| compound | symmetry | functional | permittivity at 633 nm (ε1) | permittivity at 633 nm (ε2) |
|---|---|---|---|---|
| Ca2Au7Ge2 | C2/m | r²SCAN | -11 | 16 |
| Mg4PdZn2 | R-3m | r²SCAN | -9.8 | 19 |
| LaY2Te4 | Cmcm | r2SCAN+rVV10 | 7.3 | 1.0 |
| Ba4Au3Bi | I4/mmm | r²SCAN | -1.2 | 15 |
| Co2Zr3B2N3 | I4/mmm | r²SCAN | 7.2 | 12 |
| Ag5Au6Ge | Immm | r²SCAN | -15 | 9.6 |
| Ti2WZn | P4/mmm | r²SCAN | 6.1 | 28 |
| CoAgZn6 | P4/mmm | r²SCAN | -11 | 27 |
| ZrNi4Ru | F-43m | r²SCAN | -1.5 | 23 |
| Zr3GeN2 | P6_3/mmc | r²SCAN | -15 | 24 |
| Ti2MnFeIr2Al2 | P-4m2 | r²SCAN | 9.7 | 18 |
| Pd5PtAl6 | Immm | r²SCAN | -7.1 | 1.7 |
| Ca3Pd7Au2 | R-3m | r²SCAN | -8.6 | 20 |
| Cr4ZnGeC2 | P-6m2 | r²SCAN | -0.89 | 18 |
| NbVW | P4/nmm | r²SCAN | -2.6 | 28 |
| La3Rh2Si3 | Cmcm | r²SCAN | 4.9 | 18 |